Q: What does r²SCAN give for LaCu4P3 (P4/mmm)?
A: The spectral width of the indefinite-permittivity range is 0.00 eV and the average interband contribution to Im(ε) in the 800–2500 nm range is 26.

Task: estimate the vdW-DF result for Ca4AsTe2Cl (I4/mmm) (remark: doubtful).
Answer: average electron effective mass 0.44 m0

Task: estimate the r²SCAN result for Ra2GdOsO6 (Fm-3m).
Answer: enthalpy of formation -2.7 eV atom⁻¹

Task: estimate the r²SCAN+SOC result for TlNbOBr4 (C2).
Answer: intrinsic σ/τ along the most conductive axis at 600 K 9.6e-05 ×10¹⁸ per Ω m s, intrinsic σ/τ along the most conductive axis at 900 K 0.0089 ×10¹⁸ per Ω m s, second-largest eigenvalue of the σ/τ tensor at zero doping and 600 K 2.4e-05 ×10¹⁸ per Ω m s, second-largest eigenvalue of the σ/τ tensor at zero doping and 900 K 0.0022 ×10¹⁸ per Ω m s, smallest principal value of intrinsic σ/τ at 600 K 1.2e-05 ×10¹⁸ per Ω m s and smallest principal value of intrinsic σ/τ at 900 K 0.0011 ×10¹⁸ per Ω m s

Task: estimate the r²SCAN result for FeCoIrAl (F-43m).
Answer: computed band gap 0.0 eV

Task: estimate the G0W0 and the Wannier-Mott model, for the lowest exciton, which may be dark or indirect result for inverse spinel MgIn2S4 (Imma) (with r2SCAN cell and atomic positions) (remark: with the binding by the Wannier–Mott model).
Answer: computed optical band gap 2.22 eV

Q: What does r²SCAN+rVV10 with HSE06 band edges give for P42/mnm MoO2(001) on I4/mmm Ca4Sb2O(001) (remark: this method failed a lab check: a barrier's change between two metals on one substrate)?
A: The φ_Bn is 1.09 eV and the φ_Bp is 0.28 eV.

Task: estimate the r²SCAN result for MgInGaF6 (P312).
Answer: peak center of the strongest Raman line 519 cm-1, integrated intensity of the strongest Raman line as a percentage of the total 60, Raman scattering efficiency of the most intense mode 69 ×10⁻⁹ per cm per sr, Raman efficiency (total) 110 ×10⁻⁹ per cm per sr and average electronic dielectric constant 2.43

Q: What does r²SCAN give for Li2PrDyO2Se2 (P4mm)?
A: The cell volume per atom is 18 Å³/atom.

Q: What does r²SCAN give for α-CuAlCl4?
A: The Bader partial charge averaged over Cu sites is 0.66 e, the Bader partial charge averaged over Al sites is 2.45 e and the Bader partial charge averaged over Cl sites is -0.78 e.

Q: What does r²SCAN give for Ba2YScO5 (Cmc21) (remark: signs depend on the cell's orientation)?
A: The d31 coefficient for second-harmonic generation is -2.85 pm/V, the d33 coefficient for second-harmonic generation is 1.18 pm/V and the d32 coefficient for second-harmonic generation is -0.58 pm/V.

Task: estimate the r²SCAN+rVV10 result for Fm-3m Pt(100) on R-3m NaYS2(10-14).
Answer: d_min (film–substrate) 2.35 Å and dipole-induced potential shift at the interface 1.92 eV

Q: What does r²SCAN give for inverse perovskite LiBaH3?
A: The electron polaron coupling constant α is 1.07, the stabilisation energy of the electron polaron is 127 meV, the electron polaron effective mass is 0.52 m0, the hole Fröhlich coupling constant is 1.07, the stabilisation energy of the hole polaron is 127 meV and the effective mass of the hole polaron is 0.51 m0.

Task: estimate the r²SCAN result for Hf6BBi2 (P-62m).
Answer: bare plasma frequency ω_pl 2.11 eV, root-mean-square Fermi velocity 3.46 ×10⁵ m/s, ρλ 40.0 ×10⁻¹⁶ Ω m², lowest Drude plasma frequency 1.07 eV, maximum plasma energy ħω_p 3.33 eV and ρ_0λ along the best axis 16.2 ×10⁻¹⁶ Ω m²

Task: estimate the r²SCAN shifted to the HSE06 gap result for CsSr(N3)3 (C2/c).
Answer: direct absorption onset at α = 1 μm⁻¹ 5.36 eV, computed absorption edge offset above E_g 0.27 eV, direct absorption onset at α = 10 μm⁻¹ 5.43 eV, α at 589 nm (direct transitions only) 0.00 per μm and ideal solar cell efficiency for a 0.5 μm thick absorber with direct absorption only 0.0 %

Task: estimate the r²SCAN result for YPaPu2N4 (P2/m).
Answer: enthalpy of formation -1.8 eV atom⁻¹

Q: What does r²SCAN+rVV10 give for Tl2IrBr2F4 (C2/m)?
A: The mean atoms-in-molecules (AIM) basin volume for Tl is 27.8 Å³, the mean atoms-in-molecules (AIM) basin volume for Ir is 13.3 Å³, the mean atoms-in-molecules (AIM) basin volume for Br is 30.2 Å³ and the mean atoms-in-molecules (AIM) basin volume for F is 14.2 Å³.

Task: estimate the r²SCAN+U result for Sr2CrSnO6 (C2/m).
Answer: calculated density 6.00 g cm⁻³

Task: estimate the r²SCAN result for Ca2RhAg3 (R-3m).
Answer: unscreened free-carrier plasma energy ħω_p 4.47 eV, smallest eigenvalue of the unscreened plasma frequency tensor 4.41 eV, lowest plasmon frequency 8.87 eV, localized surface plasmon resonance quality factor −ε_1/ε_2 at 633 nm 0.30, total solar absorptance of an opaque surface 36 % and T_vis of a 10 nm film 23 %

Task: estimate the ωB97X result for Bi3SbS3Te3 (Pm) (uniaxial ε_[010] = -2.4%, ε_⊥ = 0).
Answer: computed band gap 4.8 eV

Q: What does r²SCAN give for ZnTa2O6 (P321)?
A: The electron polaron coupling constant α is 3.74, the stabilisation energy of the electron polaron is 318 meV, the hole Fröhlich coupling constant is 3.19 and the stabilisation energy of the hole polaron is 269 meV.

Q: What does r²SCAN give for RuRhSi2 (Cm)?
A: The minimum rhodium–silicon bond distance d_min is 2.43 Å and the minimum ruthenium–silicon bond distance d_min is 2.46 Å.

Task: estimate the HSE06+BSE result for Na2GaF5 (C2/m).
Answer: exciton binding energy (lowest direct state) 1.932 eV, optical gap (lowest bright exciton) 6.207 eV and BSE refractive index at 589 nm 1.427

Q: What does HSE06 give for a C–Li defect pair (C_{O}–Li_{i}) in monoclinic HfO2 (remark: some electrons of Li_i(-1) may be the host's own)?
A: The E_bind (E_F at the CBM, positive means attraction) is 0.30 eV.